First-principles data

Q: What does optPBE-vdW give for SrLa2Te2F4 (I4/mmm)?
A: The unit cell volume (18 atoms) is 390.4 Å³.

Task: estimate the r²SCAN result for Cs2PdH6 (#225).
Answer: unit cell volume (Z = 4) 729.2 Å³